Experimental results

According to lab measurements, PrFe4As12 (Im-3, filled skutterudite) has a Sommerfeld coefficient of 340 mJ/(mol K²).
According to lab measurements, Sc3FeC4 has a Sommerfeld coefficient of 16.96 mJ/(mol K²).
According to lab measurements, Sc has a Sommerfeld coefficient of 10.337 mJ/(mol K²).
In the laboratory, YbGa1.31Si0.69 (P6/mmm, AlB2 type, approximate, in 50 kOe field, nearly independent of Ga content) shows a Sommerfeld coefficient of 8.1 mJ/(mol K²).
According to lab measurements, Lu2AlB6 (Pbam, Y2ReB6 type) has a Sommerfeld coefficient of 3.303 mJ/(mol K²).
According to lab measurements, Pd0.9835Ni0.0165 has a Sommerfeld coefficient of 12.53 mJ/(mol K²).
In the laboratory, UCu3.1Ga1.9 (P6/mmm, CaCu5 type, low-temperature C/T, below 2 K or extrapolated to 0 K) shows a Sommerfeld coefficient of 370.2 mJ/(mol K²).
According to lab measurements, V3Si (Pm-3n, A15, low-temperature, phonon-enhanced value) has a Sommerfeld coefficient of 66.8 mJ/(mol K²).
According to lab measurements, Nb0.5Zr0.5 (polycrystal, arc-melted, annealed at 1000 C) has a Sommerfeld coefficient of 8.5 mJ/(mol K²).
According to lab measurements, Na0.9Mo6O17 has a Sommerfeld coefficient of 9.99 mJ/(mol K²).
According to lab measurements, Zr has a Sommerfeld coefficient of 2.77 mJ/(mol K²).
According to lab measurements, ThC has a Sommerfeld coefficient of 2.92 mJ/(mol K²).
According to lab measurements, Ti0.2Ta0.8S2 (powder, linear fit; points deviate upward at low T) has a Sommerfeld coefficient of 0.999 mJ/(mol K²).
In the laboratory, Mo0.298Re0.288Ru0.361Pd0.010Pt0.043 (hcp) shows a Sommerfeld coefficient of 3.55 mJ/(mol K²).
According to lab measurements, TiS2 (metallic, degenerate sample) has a Sommerfeld coefficient of 0.81 mJ/(mol K²).
According to lab measurements, V has a Sommerfeld coefficient of 9.82 mJ/(mol K²).
In the laboratory, Bi shows a Sommerfeld coefficient of 0.008 mJ/(mol K²).
In the laboratory, CeAl3 (approximate, low-temperature heavy-fermion value) shows a Sommerfeld coefficient of 1500 mJ/(mol K²).
In the laboratory, CeCu2Si2 (approximate, heavy-fermion normal state) shows a Sommerfeld coefficient of 700 mJ/(mol K²).
In the laboratory, Fe (fit below 4 K including T^3/2 magnon term) shows a Sommerfeld coefficient of 4.9 mJ/(mol K²).
In the laboratory, Pd0.9640Ni0.0360 shows a Sommerfeld coefficient of 14.5 mJ/(mol K²).
In the laboratory, Au shows a Sommerfeld coefficient of 0.699 mJ/(mol K²).
In the laboratory, PdH0.96 shows a Sommerfeld coefficient of 0.78 mJ/(mol K²).
In the laboratory, CeAl3 (C_el/T below 0.1 K) shows a Sommerfeld coefficient of 1600 mJ/(mol K²).
According to lab measurements, Nb3Al (Pm-3n, A15) has a Sommerfeld coefficient of 43.2 mJ/(mol K²).
According to lab measurements, YBa2Cu3O7 (normal state, oxygen-deficient (7-x, x not stated), large uncertainty from phonon subtraction) has a Sommerfeld coefficient of 16 mJ/(mol K²).
According to lab measurements, CeNi5 has a Sommerfeld coefficient of 40.02 mJ/(mol K²).
In the laboratory, Pu shows a Sommerfeld coefficient of 15.9 mJ/(mol K²).
In the laboratory, UPd2In (Fm-3m, MnCu2Al type, low-temperature C/T, lowest T or extrapolated to 0 K) shows a Sommerfeld coefficient of 200 mJ/(mol K²).
According to lab measurements, USn3 (Pm-3m, Cu3Au type) has a Sommerfeld coefficient of 171.2 mJ/(mol K²).
In the laboratory, YbGa1.15Si0.85 (polycrystal, approximate, same for all compositions studied) shows a Sommerfeld coefficient of 8.1 mJ/(mol K²).
According to lab measurements, UPdIn has a Sommerfeld coefficient of 279.9 mJ/(mol K²).